DFT results

Ru2RhAl3 in Cmmm by r2SCAN meta-GGA => ε′(633 nm) 0.03, absorptive part ε_2 of the complex permittivity for 633 nm light 6.4
Hf2Rh5Sb in No. 55 by r2SCAN meta-GGA => ε′(633 nm) 12, absorptive part ε_2 of the complex permittivity for 633 nm light 28
Au2Cu2Zn in No. 12 by r2SCAN meta-GGA => ε′(633 nm) -13, absorptive part ε_2 of the complex permittivity for 633 nm light 4.3
PdPtV2 in No. 123 by r2SCAN meta-GGA => ε′(633 nm) 5.7, absorptive part ε_2 of the complex permittivity for 633 nm light 32
GaPtZr in No. 189 by r2SCAN meta-GGA => ε′(633 nm) 16, absorptive part ε_2 of the complex permittivity for 633 nm light 26
Rh4SiSn3 in No. 6 by r2SCAN meta-GGA => ε′(633 nm) 0.84, absorptive part ε_2 of the complex permittivity for 633 nm light 17
IrLaSi in No. 194 by r2SCAN meta-GGA => ε′(633 nm) -0.13, absorptive part ε_2 of the complex permittivity for 633 nm light 13
Li12Mg3Si4 in No. 220 by r2SCAN meta-GGA => ε′(633 nm) 13, absorptive part ε_2 of the complex permittivity for 633 nm light 24
Ni5CuGe2 in Pbam by r2SCAN meta-GGA => ε′(633 nm) -12, absorptive part ε_2 of the complex permittivity for 633 nm light 22
Rh4Ge3P in Pm by r2SCAN meta-GGA => ε′(633 nm) 15, absorptive part ε_2 of the complex permittivity for 633 nm light 21
AgGaLa2 in No. 225 by r2SCAN meta-GGA => ε′(633 nm) -1.1, absorptive part ε_2 of the complex permittivity for 633 nm light 19
BaCu3 in No. 59 by r2SCAN meta-GGA => ε′(633 nm) -9.2, absorptive part ε_2 of the complex permittivity for 633 nm light 11
cubic BaBiO3 in Fm-3m by r2SCAN meta-GGA => ε′(633 nm) 0.16, absorptive part ε_2 of the complex permittivity for 633 nm light 2.4
Sc5Zn24 in No. 217 by r2SCAN meta-GGA => ε′(633 nm) -4.5, absorptive part ε_2 of the complex permittivity for 633 nm light 24
Ag6Zn6Bi in Immm by r2SCAN meta-GGA => ε′(633 nm) -19, absorptive part ε_2 of the complex permittivity for 633 nm light 39
H3PdRb in No. 194 by r2SCAN meta-GGA => ε′(633 nm) -0.13, absorptive part ε_2 of the complex permittivity for 633 nm light 0.30